{"formula": "ScInSe2", "sg": "R3m, #160", "xc": "HSE06+SOC", "intrinsic a-axis conductivity per unit relaxation time (σ_a/τ) at room temperature [×10¹⁸ per Ω m s]": 0.0013, "intrinsic a-axis conductivity per unit relaxation time (σ_a/τ) at T = 600 K [×10¹⁸ per Ω m s]": 0.12, "intrinsic a-axis conductivity per unit relaxation time (σ_a/τ) at T = 900 K [×10¹⁸ per Ω m s]": 0.72, "undoped electrical conductivity over relaxation time along the c axis at room temperature [×10¹⁸ per Ω m s]": 0.0035, "undoped electrical conductivity over relaxation time along the c axis at 600 K [×10¹⁸ per Ω m s]": 0.31, "undoped electrical conductivity over relaxation time along the c axis at 900 K [×10¹⁸ per Ω m s]": 1.8}
{"formula": "YAuTe2", "sg": "Amm2, #38", "xc": "HSE06+SOC", "intrinsic σ/τ at room temperature [×10¹⁸ per Ω m s]": 500, "intrinsic σ/τ at 600 K [×10¹⁸ per Ω m s]": 500, "intrinsic σ/τ at 900 K [×10¹⁸ per Ω m s]": 500}
{"formula": "Pd2OF2", "sg": "I41/amd", "xc": "r²SCAN+SOC", "remark": "The undoped crystal's own electrons and holes change the coefficient by 10 μV/K or more up to 10¹⁹ per cm³ at 900 K, and the second set's often at heavier doping and lower temperature too. Those values, of which some even have their sign reversed, hang on the gap, and on giving electrons and holes the same relaxation time. r2SCAN usually makes a gap too narrow. HSE06 gives these bands a gap of 2.87 eV; The holes are so heavy that they may hop rather than move in bands, which the calculation assumes", "intrinsic a-axis conductivity per unit relaxation time (σ_a/τ) at T = 600 K [×10¹⁸ per Ω m s]": 0.00015, "intrinsic a-axis conductivity per unit relaxation time (σ_a/τ) at T = 900 K [×10¹⁸ per Ω m s]": 0.011, "undoped electrical conductivity over relaxation time along the c axis at 600 K [×10¹⁸ per Ω m s]": 0.00040, "undoped electrical conductivity over relaxation time along the c axis at 900 K [×10¹⁸ per Ω m s]": 0.028}
{"formula": "NiPt2Se6", "sg": "C2/m, #12", "xc": "r²SCAN+SOC", "remark": "The undoped crystal's own electrons and holes change the coefficient by 10 μV/K or more up to 10²⁰ per cm³ at 300 K, up to 10²⁰ at 600 K and up to 10²¹ at 900 K, and the second set's often at heavier doping and lower temperature too. Those values, of which some even have their sign reversed, hang on the overlap, and on giving electrons and holes the same relaxation time. r2SCAN can close a real gap. HSE06 gives these bands a gap of 0.11 eV", "largest principal value of the undoped σ/τ tensor at room temperature [×10¹⁸ per Ω m s]": 15, "largest principal value of the undoped σ/τ tensor at 600 K [×10¹⁸ per Ω m s]": 21, "largest principal value of the undoped σ/τ tensor at 900 K [×10¹⁸ per Ω m s]": 26, "undoped σ/τ along the second-best conducting axis at room temperature [×10¹⁸ per Ω m s]": 11, "undoped σ/τ along the second-best conducting axis at 600 K [×10¹⁸ per Ω m s]": 18, "undoped σ/τ along the second-best conducting axis at 900 K [×10¹⁸ per Ω m s]": 26}
{"formula": "AgScS2", "sg": "P-3m1, #164", "xc": "r²SCAN+SOC", "remark": "The undoped crystal's own electrons and holes change the coefficient by 10 μV/K or more up to 10¹⁸ per cm³ at 900 K, and the second set's often at heavier doping and lower temperature too. Those values hang on the gap, and on giving electrons and holes the same relaxation time. r2SCAN usually makes a gap too narrow. HSE06 gives these bands a gap of 1.91 eV", "intrinsic σ/τ at 600 K [×10¹⁸ per Ω m s]": 5e-05, "intrinsic σ/τ at 900 K [×10¹⁸ per Ω m s]": 0.0070}
{"formula": "La3SbN2", "sg": "Pmmn, #59", "xc": "HSE06+SOC", "intrinsic σ/τ at room temperature [×10¹⁸ per Ω m s]": 0.013, "intrinsic σ/τ at 600 K [×10¹⁸ per Ω m s]": 0.37, "intrinsic σ/τ at 900 K [×10¹⁸ per Ω m s]": 1.4}
{"formula": "In2S3", "sg": "R-3c, #167", "xc": "HSE06+SOC", "intrinsic a-axis conductivity per unit relaxation time (σ_a/τ) at T = 900 K [×10¹⁸ per Ω m s]": 0.0020, "undoped electrical conductivity over relaxation time along the c axis at 900 K [×10¹⁸ per Ω m s]": 0.0021}
{"formula": "Cu3TaTe4", "sg": "P-43m", "xc": "HSE06+SOC", "intrinsic σ/τ at 900 K [×10¹⁸ per Ω m s]": 0.00061}
{"formula": "Li3TbBi2", "sg": "P-3m1, #164", "xc": "r²SCAN+SOC", "remark": "The undoped crystal's own electrons and holes change the coefficient by 10 μV/K or more up to 10²⁰ per cm³ at 300 K, up to 10²⁰ at 600 K and up to 10²⁰ at 900 K, and the second set's often at heavier doping and lower temperature too. Those values, of which some even have their sign reversed, hang on the overlap, and on giving electrons and holes the same relaxation time. r2SCAN can close a real gap. In the DFT code and without spin-orbit coupling, HSE06 gives these bands a gap of 0.02 eV", "intrinsic a-axis conductivity per unit relaxation time (σ_a/τ) at room temperature [×10¹⁸ per Ω m s]": 30, "intrinsic a-axis conductivity per unit relaxation time (σ_a/τ) at T = 600 K [×10¹⁸ per Ω m s]": 33, "intrinsic a-axis conductivity per unit relaxation time (σ_a/τ) at T = 900 K [×10¹⁸ per Ω m s]": 39, "undoped electrical conductivity over relaxation time along the c axis at room temperature [×10¹⁸ per Ω m s]": 32, "undoped electrical conductivity over relaxation time along the c axis at 600 K [×10¹⁸ per Ω m s]": 33, "undoped electrical conductivity over relaxation time along the c axis at 900 K [×10¹⁸ per Ω m s]": 35}
{"formula": "AuGeP", "sg": "C2, #5", "xc": "r²SCAN+SOC", "remark": "The undoped crystal's own electrons and holes change the coefficient by 10 μV/K or more up to 10¹⁸ per cm³ at 600 K and up to 10¹⁹ at 900 K, and the second set's often at heavier doping and lower temperature too. Those values hang on the gap, and on giving electrons and holes the same relaxation time. r2SCAN usually makes a gap too narrow. HSE06 gives these bands a gap of 0.57 eV", "undoped σ/τ along the least conducting axis at room temperature [×10¹⁸ per Ω m s]": 0.00049, "undoped σ/τ along the least conducting axis at 600 K [×10¹⁸ per Ω m s]": 0.079, "undoped σ/τ along the least conducting axis at 900 K [×10¹⁸ per Ω m s]": 0.71}
{"formula": "AlTe", "sg": "P6_3/mmc, #194", "xc": "r²SCAN+SOC", "remark": "The undoped crystal's own electrons and holes change the coefficient by 10 μV/K or more up to 10¹⁸ per cm³ at 900 K, and the second set's often at heavier doping and lower temperature too. Those values hang on the gap, and on giving electrons and holes the same relaxation time. r2SCAN usually makes a gap too narrow. HSE06 gives these bands a gap of 1.38 eV", "intrinsic σ/τ at 600 K [×10¹⁸ per Ω m s]": 0.00026, "intrinsic σ/τ at 900 K [×10¹⁸ per Ω m s]": 0.015}
{"formula": "3R-MoSeS", "xc": "HSE06+SOC", "intrinsic a-axis conductivity per unit relaxation time (σ_a/τ) at T = 900 K [×10¹⁸ per Ω m s]": 0.0033, "undoped electrical conductivity over relaxation time along the c axis at 900 K [×10¹⁸ per Ω m s]": 0.0023}
{"formula": "ScSeS", "sg": "P-1, #2", "xc": "r²SCAN+SOC", "intrinsic σ/τ at 900 K [×10¹⁸ per Ω m s]": 0.0069}
{"formula": "Ba3BN3", "sg": "P4/mmm, #123", "xc": "r²SCAN+SOC", "remark": "The undoped crystal's own electrons and holes change the coefficient by 10 μV/K or more up to 10¹⁸ per cm³ at 600 K and up to 10¹⁹ at 900 K, and the second set's often at heavier doping and lower temperature too. Those values hang on the gap, and on giving electrons and holes the same relaxation time. r2SCAN usually makes a gap too narrow. HSE06 gives these bands a gap of 1.31 eV", "intrinsic σ/τ at 600 K [×10¹⁸ per Ω m s]": 0.0045, "intrinsic σ/τ at 900 K [×10¹⁸ per Ω m s]": 0.10}
{"formula": "Ge3Te2Se", "sg": "P3m1, #156", "xc": "r²SCAN+SOC", "remark": "The undoped crystal's own electrons and holes change the coefficient by 10 μV/K or more up to 10¹⁸ per cm³ at 600 K and up to 10¹⁹ at 900 K, and the second set's often at heavier doping and lower temperature too. Those values, of which some even have their sign reversed, hang on the gap, and on giving electrons and holes the same relaxation time. r2SCAN usually makes a gap too narrow. HSE06 gives these bands a gap of 0.57 eV", "intrinsic σ/τ at 600 K [×10¹⁸ per Ω m s]": 0.15, "intrinsic σ/τ at 900 K [×10¹⁸ per Ω m s]": 1.2}
{"formula": "Ag2In2TeSe3", "sg": "C2, #5", "xc": "HSE06+SOC", "intrinsic σ/τ at 600 K [×10¹⁸ per Ω m s]": 0.00078, "intrinsic σ/τ at 900 K [×10¹⁸ per Ω m s]": 0.024}